Simulation summary

Compound; Symmetry; Functional; Result
Sr2ThIr8PbGe6Si2; P4mm; r2SCAN; "volume of the unit cell (20 atoms) 368.8 Å³; volume per atom 18.44 Å³"
MgGa2SiN4; I-42m, no. 121; PBEsol; unit cell volume (16 atoms) 175.5 Å³
NbMo2W; Ama2, no. 40; r2SCAN; cell volume V (Z = 4) 264.0 Å³
ZrSeTe; Cm, no. 8; r2SCAN+D3(BJ); volume of the conventional unit cell (Z = 8) 684.7 Å³
Ta4NiGa; P4/nbm; r2SCAN; "unit-cell volume 193.9 Å³; number of atoms in the cell 12"
Hf7Pd16PtSn8; Fm-3m; r2SCAN; "volume of the unit cell 2236 Å³; number of formula units Z 4"
Ca2CdGeO5; Pmm2; PBE; "volume of the conventional unit cell (9 atoms) 184.0 Å³; volume per atom 20.45 Å³"
rhombohedral perovskite LaAlO3; -; MACE-MPA-0+D3(BJ) (machine-learned potential); unit cell volume (hexagonal axes, Z = 6) 328.3 Å³